Computed values

K₃ZrS₃ (C2/m) was studied in HSE06, where its calculated least direct gap equals 1.15 eV and its calculated band gap with spin-orbit coupling equals 0.93 eV. Within r²SCAN, Ti3TaMn4 (Pmmm) is found to have a log moment slope with log volume of 4.14 and a hydrostatic bulk modulus of 141 GPa. Within r2SCAN+U+rVV10, LiAgFeBr5 (C2/c) is found to have a Neel temperature of 25 K, a mean field temperature of 35 K, a Curie Weiss temperature of -28 K, a magnon bandwidth of 4.0 meV, a fastest magnon speed of 2.6 km/s and a slowest magnon speed of 0.90 km/s. HoPS (Pnma) was studied in r²SCAN, where its distance to the next valence band equals 0.00 eV.